First-principles data

Crystal  Space group  Case  Functional  Result
VSn2Se4Te2  C2/m  on the lattice of VPt2Se4Te2  PBEsol+DMFT  Sommerfeld coefficient γ 44.469 mJ/(mol K²)
Dy2CuB8O16  P21/c  -  DFT (r2SCAN)  constant-volume heat capacity at 50 K 49 J/(mol K); constant-volume heat capacity at 100 K 143 J/(mol K); constant-volume heat capacity at 200 K 281 J/(mol K); constant-volume heat capacity at 298 K 381 J/(mol K); constant-volume heat capacity at 600 K 545 J/(mol K); constant-volume heat capacity at 1000 K 618 J/(mol K)